First-principles data

MACE-MPA-0 (machine-learned potential) run on L12 Ni3Au finished: volume of the unit cell (Z = 1) = 50.69 Å³
GGA-PBEsol run on lambda-LaBO3 finished: conventional cell volume = 242.4 Å³, number of formula units Z = 4
PET-OMat-S (machine-learned potential) run on rhombohedral tantalum niobium carbide TaNb2C2 (#166) finished: unit-cell volume (hexagonal axes) = 196.0 Å³, number of formula units Z = 3, volume per atom = 13.06 Å³
BEEF-vdW run on monoclinic Na2In2SiS6 (#9) finished: conventional cell volume = 1151 Å³, number of formula units Z = 4, volume per atom = 26.15 Å³
GGA-PBE run on CaCdN (P4/nmm) finished: unit cell volume = 107.9 Å³, number of formula units Z = 2, volume per atom = 17.98 Å³
HSE06 run on tetragonal strontium magnesium palladium germanide SrMgPdGe2 (#119) finished: cell volume = 208.3 Å³, number of formula units Z = 2
r2SCAN+rVV10 run on tetragonal tantalum nickel silicide TaNi2Si2 (#139) finished: volume of the unit cell (Z = 2) = 125.7 Å³
r²SCAN run on orthorhombic magnesium iron oxide MgFe2O4 (#74) finished: unit cell volume (28 atoms) = 289.8 Å³
r²SCAN run on SrScZn4 (Pmmm) finished: cell volume V = 121.5 Å³, number of atoms in the cell = 6
r²SCAN run on rhombohedral sodium lanthanum tantalum sulfide NaLa2TaS6 (#146) finished: cell volume V (hexagonal axes) = 748.4 Å³, number of atoms in the cell = 30
r2SCAN+rVV10 run on orthorhombic rubidium sodium tin selenide RbNaSnSe2 (#62) finished: unit cell volume = 625.0 Å³, number of atoms in the cell = 20
r2SCAN+rVV10 run on tetragonal cesium sodium indium telluride CsNaIn2Te4 (#125) finished: volume of the unit cell = 562.2 Å³, number of formula units Z = 2
r²SCAN run on monoclinic TlHP2O7 (#14) finished: volume of the conventional unit cell (44 atoms) = 568.5 Å³
GGA-PBE run on orthorhombic GeSiCSn (#25) finished: cell volume (4 atoms) = 74.84 Å³, volume per atom = 18.71 Å³
r²SCAN run on CaLa2C (P-3m1) finished: unit cell volume = 127.2 Å³, number of atoms in the cell = 4
r²SCAN run on orthorhombic magnesium manganese germanide MgMnGe (#62) finished: unit-cell volume (12 atoms) = 209.9 Å³
r2SCAN+U run on cubic calcium manganese oxide CaMnO2 (#227) finished: cell volume (64 atoms) = 787.8 Å³, volume per atom = 12.31 Å³
HSE06 run on tetragonal yttrium phosphide Y2P (#129) finished: unit cell volume = 139.7 Å³, number of formula units Z = 2
PET-OMat-S (machine-learned potential) run on ZnSnSeTe (R3m) finished: cell volume V (hexagonal axes) = 382.2 Å³, number of formula units Z = 3
GGA-PBE run on orthorhombic BaSrZrTiO6 (#47) finished: cell volume = 137.2 Å³, number of atoms in the cell = 10
r2SCAN+rVV10 run on rhombohedral Sc2PS (#166) finished: volume of the conventional unit cell (hexagonal axes, 12 atoms) = 217.8 Å³
GGA-PBE run on tetragonal SiGe3 (#115) finished: unit cell volume = 91.92 Å³, number of formula units Z = 1
r2SCAN+D3(BJ) run on trigonal W2SSeTe2 (#156) finished: volume of the conventional unit cell = 133.1 Å³, number of atoms in the cell = 6
MACE-MPA-0 (machine-learned potential) run on rhombohedral YLuSe2F2 (#166) finished: cell volume (hexagonal axes) = 384.7 Å³, number of formula units Z = 3
r2SCAN+rVV10 run on orthorhombic Sc2SbSe (#62) finished: unit-cell volume (Z = 4) = 370.0 Å³
LAK run on cubic Te (#221) finished: cell volume (1 atom) = 33.97 Å³
r²SCAN run on hexagonal magnesium aluminum boride MgAlB4 (#191) finished: unit cell volume = 53.40 Å³, number of atoms in the cell = 6, volume per atom = 8.900 Å³
r²SCAN run on RbKO (P42/mmc) finished: volume of the unit cell = 142.4 Å³, number of formula units Z = 2, volume per atom = 23.74 Å³
rVV10 run on rock-salt LaTe (Fm-3m) finished: unit-cell volume (Z = 4) = 280.1 Å³
GGA-PBE run on rhombohedral manganese tin telluride MnSnTe3 (#146) finished: volume of the unit cell (hexagonal axes) = 870.0 Å³, number of atoms in the cell = 30
HSE06+D3 run on trigonal AlSCl (#156) finished: unit cell volume = 71.83 Å³, number of atoms in the cell = 3
r2SCAN+rVV10 run on KMn2HTe2 (P4/mmm) finished: unit cell volume (Z = 1) = 140.5 Å³